Computed values

YMn₃Ge₂ (C2/m, #12)
functional: DFT-r2SCAN
E_above_hull: 25 meV atom⁻¹
cohesive energy E_c: 4.06 eV/atom
DOS(E_F): 0.68 per eV per atom
bare linear specific-heat coefficient γ_b: 9.60 mJ/(mol K²)
density: 6.33 g/cm3

TaAl28 (I-43m)
functional: DFT-r2SCAN
E_above_hull: 98 meV atom⁻¹
cohesive energy E_c: 3.69 eV/atom
DOS(E_F): 0.46 per eV per atom
bare linear specific-heat coefficient γ_b: 31.3 mJ/(mol K²)
density: 3.31 g/cm3
formation energy E_f calculated with spin–orbit coupling (SOC): 0.048 eV/atom